We ran r2SCAN+rVV10 on SrGa2Al6 (P4/mmm) and found that its volume of the unit cell (9 atoms) is 167.6 Å³.
When InGaSb2 (P3m1) is calculated with GGA-PBE, the cell volume V is 265.0 Å³ and the number of atoms in the cell is 8.
When Ti5GaAl2 (I4/mmm) is calculated with r²SCAN, the volume of the unit cell is 257.8 Å³ and the number of formula units Z is 2.
When Rh2Al2Sn (P-3m1) is calculated with vdW-DF3-opt1, the volume of the unit cell (5 atoms) is 83.69 Å³ and the volume per atom is 16.74 Å³.